{"compound": "Rh6SiAsP", "space_group": "Imm2, orthorhombic", "method": "DFT-r2SCAN", "conventional cell volume (18 atoms) [Å³]": 261.9}